Calculated properties

When Ca2ThS4 [Cmmm] is calculated with DFT (LDA), the calculated band-gap energy is 2.05 eV.
When Mg3AuAl3Ge2 [P-62m] is calculated with DFT-r2SCAN, the optical dielectric constant (real part, 633 nm) is 19 and the absorptive part ε2 of the complex permittivity for 633 nm light is 37.
We ran r2SCAN + SOC on Mg2MnRh9 [P4/mmm] and found that its spin magnetization is 0.24 T.
We ran DFT-HSE06 on CdMgSTe [Pmm2] and found that its lowest Γ-point phonon frequency excluding acoustic modes (imaginary reported as negative) is 55.99 cm^-1.
When Nb3Pd [Cmmm] is calculated with DFT-PBEsol, the E_f is -0.17 eV/atom.
We ran DFT-r2SCAN on Fe(N2H4)(PO4) [Pccn] and found that its per-atom electron population of the occupied Fe(3d) states is 5.7, its occupied Fe 3d band center relative to the valence band maximum is -4.40 eV, its per-atom electron population of the occupied P(3p) states is 1.0, its occupied P 3p band center relative to the valence band maximum is -5.66 eV, its per-atom electron population of the occupied O(2p) states is 5.1 and its occupied O 2p band center relative to the valence band maximum is -3.49 eV.
When PtAsO4 [I41md] is calculated with DFT-HSE06, the calculated band-gap energy is 0.00 eV.
When C on P's site in SrCaZnP2 [Cmc21] (site 4a at 0 0.17 0.73) is calculated with DFT-HSE06 (remark: further charges may be stable), the (0/1-) level relative to the valence band maximum is 0.20 eV and the (0/1-) level's depth below the conduction band minimum is 0.80 eV.
We ran r2SCAN+SOC on a neutral Sr vacancy (3-fold site) in Sr5Pd2Ag [Fmmm] (32-atom cell) and found that its average DOS within approximately ±0.4 eV of the Fermi level is 0.590 states/eV per atom.
We ran r2SCAN+rVV10 on RbTaOBr4 [C2] and found that its monolayer thickness between outermost atomic centers is 3.63 Å, its bulk interlayer spacing is 6.28 Å and its d_min (interlayer, atom to atom) is 3.71 Å.
We ran DFT-r2SCAN on TaVCo [Imma] and found that its AFM ordering temperature (TN) is 72 K, its mean-field critical temperature is 105 K and its total magnon bandwidth W_mag is 94 meV.
We ran DFT-r2SCAN on LaNiPdAl [P6_3mc] and found that its imaginary dielectric function ε2 (interband only) at 3 eV is 8.7 and its imaginary dielectric function ε2 (interband only) at 5 eV is 5.5.